Computed values

CaSr3 (space group Pm-3m, no. 221) was studied in PBE, where its volume of the conventional unit cell equals 205.7 Å³, its number of atoms in the cell equals 4 and its volume per atom equals 51.43 Å³. Within PET-OMAD-S (machine-learned potential), BaYAg4 (space group F-43m) is found to have a volume of the conventional unit cell of 541.1 Å³ and a number of atoms in the cell of 24. Within rev-vdW-DF2, oxygen (O) (space group P4_2/mnm, no. 136) is found to have a volume of the conventional unit cell of 70.96 Å³, a number of atoms in the cell of 4 and a volume per atom of 17.74 Å³. LiFeIr2 (space group Fm-3m, no. 225) was studied in r2SCAN, where its volume of the conventional unit cell equals 201.3 Å³ and its number of atoms in the cell equals 16. Cd5OS4 (space group P-4m2, no. 115) was studied in r2SCAN+rVV10, where its volume of the conventional unit cell (60 atoms) equals 1369 Å³ and its volume per atom equals 22.81 Å³. Within r2SCAN, CaZn2Al5 (space group Immm) is found to have a volume of the conventional unit cell of 292.3 Å³, a number of formula units Z of 2 and a volume per atom of 18.27 Å³. sodium tellurate(VI) (Na2TeO4) (space group I-42m, no. 121) was studied in PBEsol, where its volume of the conventional unit cell (Z = 2) equals 270.9 Å³. Within PBEsol, cubic perovskite bismuth iron oxide is found to have a volume of the conventional unit cell (Z = 1) of 54.95 Å³ and a volume per atom of 10.99 Å³. Within r2SCAN+rVV10, V2OS3 (space group P-6m2) is found to have a volume of the conventional unit cell of 183.7 Å³ and a number of atoms in the cell of 12. Y3CuSe6 (space group P-1, no. 2) was studied in PBEsol, where its volume of the conventional unit cell equals 240.5 Å³ and its number of formula units Z equals 1. Nd2Ni2Rh (space group Cmce) was studied in r2SCAN, where its volume of the conventional unit cell (Z = 4) equals 381.4 Å³. zinc-blende CdSe (space group F-43m) was studied in Stillinger-Weber (force field), where its volume of the conventional unit cell equals 221.4 Å³ and its number of formula units Z equals 4. Within PET-OMAD-S (machine-learned potential), ScAl2Si2 (space group P-3m1, no. 164) is found to have a volume of the conventional unit cell of 90.42 Å³ and a number of formula units Z of 1. SrCu4Ag (space group R3m, no. 160) was studied in r2SCAN+SOC, where its volume of the conventional unit cell (hexagonal axes) equals 306.6 Å³, its number of atoms in the cell equals 18 and its volume per atom equals 17.03 Å³. Ti3Co3GeSi2 (space group P-6, no. 174) was studied in PBEsol, where its volume of the conventional unit cell (Z = 1) equals 115.1 Å³. Within r2SCAN, LiMoTc2 (space group Fm-3m, no. 225) is found to have a volume of the conventional unit cell (Z = 4) of 221.3 Å³. Within EAM (force field), Ag2Cu7Al3 (space group Imm2, no. 44) is found to have a volume of the conventional unit cell of 343.2 Å³ and a number of formula units Z of 2. Tb2CoGeO6 (space group P2_1/c, no. 14) was studied in r2SCAN+rVV10, where its volume of the conventional unit cell equals 220.4 Å³ and its number of atoms in the cell equals 20. Within r2SCAN, MnCr4Al (space group F-43m, no. 216) is found to have a volume of the conventional unit cell (24 atoms) of 297.4 Å³ and a volume per atom of 12.39 Å³. NiCu2Al (space group I4/mmm) was studied in r2SCAN, where its volume of the conventional unit cell equals 93.20 Å³, its number of atoms in the cell equals 8 and its volume per atom equals 11.65 Å³. InAlAsSb (space group R3m) was studied in PBE, where its volume of the conventional unit cell (hexagonal axes) equals 356.0 Å³ and its number of formula units Z equals 3. Within HISS, V2ZrN (space group Cmmm, no. 65) is found to have a volume of the conventional unit cell (Z = 2) of 104.4 Å³. Within LDA, MgZnCdHgSe4 (space group Pm) is found to have a volume of the conventional unit cell of 206.6 Å³ and a number of formula units Z of 1. Within r2SCAN, MnGa3Nb12O35F (space group P1) is found to have a volume of the conventional unit cell (52 atoms) of 616.7 Å³.